DFT (r2SCAN) predicts that AgMgPt$_{2}$O$_{6}$ [Cmmm] (temp. 300 K) has a lattice thermal conductivity of 18 W/(m K), an isotopically pure lattice thermal conductivity of 18 W/(m K), a lattice thermal conductivity in 100 nm grains of 10 W/(m K), a lattice thermal diffusivity of 6.7 mm²/s, an isochoric heat capacity of 2.69 MJ/(m³ K) and a heat capacity weighted anharmonic linewidth percent of frequency of 1.9.
DFT (r2SCAN) gives Ag$_{2}$Ni$_{3}$As [R$\bar{3}$m] a resistivity from phonons at 300 K (in the basal plane) of 24.20 μΩ cm, a resistivity from phonons at 300 K (along c) of 22.23 μΩ cm, an electron-phonon coupling constant λ of 0.270 and an electrons' mean free path at 300 K of 6.014 nm.